## MgZn<sub>2</sub>P<sub>2</sub> in P4<sub>2</sub>/nmc
HSE06 hybrid DFT results
calculated band gap: 1.92 eV

## ordered Ta<sub>3</sub>Mo<sub>0.5</sub>W<sub>1.5</sub> in Amm2
DFT (PBEsol) results
formation energy: -0.11 eV per atom

## P-4m2 InGaSb<sub>2</sub>(112) [zincblende (110)] covered by Ima2 Ba<sub>2</sub>In<sub>2</sub>O<sub>5</sub>(100)
r2SCAN+rVV10 results
shortest distance across: 1.82 Å

## NaUI<sub>4</sub>Cl<sub>2</sub> in C2
r2SCAN+U shifted to the HSE06 gap results
refractive index at 589 nm (along b): 2.49
refractive index at 589 nm (along a): 2.58
refractive index at 589 nm (perpendicular to the ab plane): 2.66

## Au<sub>2</sub>TcBr<sub>6</sub> in C2/c
r2SCAN+rVV10 results
volume: 28.9 Å³ per atom

## Sc<sub>2</sub>Rh<sub>2</sub>Zn<sub>15</sub> in R-3m
r2SCAN meta-GGA results
width of hyperbolic range: 0.00 eV
mean interband ε2 from 800 to 2500 nm: 67

## C14 TiCr<sub>2</sub>
r2SCAN meta-GGA results
formation energy: 0.10 eV per atom

## C17H17N3OS in P-1
r2SCAN+rVV10 shifted to the HSE06 gap results
refractive index at long wavelengths: 1.91
electronic permittivity: 3.66
refractive index at 589 nm: 2.06
birefringence at long wavelengths: 0.539
birefringence at 589 nm: 0.793
onset of direct absorption at 1 per μm: 3.00 eV

## FeAlO<sub>3</sub> in R3c
r2SCAN meta-GGA results
density: 4.71 g/cm³
energy above competing phases: 39 meV/atom
cohesive energy: 5.81 eV/atom

## WFe4Al5 in P4/mmm
r2SCAN meta-GGA results
states at the Fermi level per eV per atom of its element (W 5d): 0.59
states at the Fermi level per eV per atom of its element (Fe 3d): 0.56
states at the Fermi level per eV per atom of its element (Al 3p): 0.12

## Pb2BeZnSe4 in Pmmm
HSE06 hybrid DFT results
calculated band gap: 0.00 eV

## Zr(HPO4)2·H2O in P21/c
r2SCAN+rVV10 results
bulk modulus: 24 GPa

## MnPd<sub>2</sub>Au in Fm-3m
r2SCAN meta-GGA results
largest spin moment within a sphere: 4.29 μB

## Ti12In3Bi in Pmmm
r2SCAN meta-GGA results
magnetisation: 0.53 T
spin polarisation at Fermi level: 31 %

## Na<sub>26</sub>ScNb<sub>7</sub>O<sub>32</sub> in P1
r2SCAN meta-GGA results
energy above competing phases: 30 meV/atom
cohesive energy: 4.90 eV/atom

## CuAu-ordered GaSb<sub>0.5</sub>As<sub>0.5</sub>, neutral vacant Ga site, Ga-rich conditions
r2SCAN+rVV10 results
unrelaxed formation energy: 3.07 eV

## WB4 in P63/mmc
HSE06 hybrid DFT results
remark: doubtful: it includes the strain energy of another functional's geometry
formation energy: -0.24 eV per atom

## BaMg2Ge2 in I4/mmm
r2SCAN meta-GGA results
nearest neighbours (Ge–Ge): 2.64 Å
nearest neighbours (Mg–Ge): 2.78 Å
nearest neighbours (Ba–Ge): 3.55 Å

## V<sub>3</sub>Te<sub>2</sub> in I4/mmm
HSE06+D3(BJ) results
lowest optical phonon at the zone centre (negative if imaginary): 41.29 cm⁻¹

## BaAg<sub>2</sub>SnS<sub>2</sub>Se<sub>2</sub> in C2, biaxial ε<sub>∥</sub> = -2%, (001) plane
DFT (PBEsol) results
lowest optical phonon at the zone centre (negative if imaginary): 34.58 cm⁻¹

## Fe<sub>5</sub>SiB<sub>2</sub> in I4/mcm, (213) surface plane
r2SCAN meta-GGA results
surface energy: 2.39 J/m²

## Al4SiC4 in P63mc, holes
HSE06 with spin–orbit coupling results
Seebeck coefficient at 900 K (doping 1e+18 per cm³): 766 μV/K
Seebeck coefficient at 900 K (doping 1e+19 per cm³): 567 μV/K
Seebeck coefficient at 900 K (doping 1e+20 per cm³): 368 μV/K
Seebeck coefficient at 900 K (doping 1e+21 per cm³): 168 μV/K

## La2MgZnN in P4/mmm, at 4.5 GPa
HSE06 hybrid DFT results
calculated band gap: 0.00 eV

## C<sub>9</sub>H<sub>18</sub>B<sub>10</sub> in P-1
r2SCAN+rVV10 results
energy above hull: 133 meV/atom
cohesive energy: 4.78 eV/atom
density: 1.19 g/cm³

## ErCo4B in P6/mmm
r2SCAN meta-GGA results
resistivity times mean free path along worst axis: 16.9 ×10⁻¹⁶ Ω m²
spin polarisation of current: 45 %

## ZnHfF<sub>6</sub> in Fm-3m
PET-MAD-S 1.6 (machine-learned potential) results
lowest optical phonon at the zone centre (negative if imaginary): -35.14 cm⁻¹

## Ca<sub>2</sub>Rh<sub>4</sub>ZnGa<sub>3</sub> in P-4m2
r2SCAN meta-GGA results
volume: 18.0 Å³ per atom

## ordered CaSn<sub>0.75</sub>Ge<sub>0.25</sub>N<sub>2</sub> in R-3m, evaluated at temperature T = 300 K
r2SCAN meta-GGA results
median free path (heat carriers): 11 nm
median speed (heat carriers): 3.8 km/s
median lifetime (heat carriers): 2.9 ps

## Zr<sub>2</sub>FeP in Amm2
r2SCAN meta-GGA results
largest spin moment within a sphere: 2.17 μB

## W<sub>2</sub>FeNi<sub>6</sub> in C2/m
r2SCAN meta-GGA results
field gradient Vzz (W): -3.38 ×10²¹ V/m²
field gradient's asymmetry (W): 0.13
field gradient Vzz (Fe): 0.13 ×10²¹ V/m²
field gradient's asymmetry (Fe): 0.37

## Ti<sub>6</sub>CoP<sub>2</sub> in P-62m
r2SCAN meta-GGA results
states at the Fermi level per eV per atom of its element (Ti 3d): 0.72
states at the Fermi level per eV per atom of its element (Co 3d): 0.52
states at the Fermi level per eV per atom of its element (P 3p): 0.039

## HfRhPt in Imm2, same cell size and shape as TaRhPt
MS-PBEl results
density of states within about 0.2 eV of the Fermi level: 0.787 states/eV per atom
mean Fermi velocity: 3.631 10⁵ m/s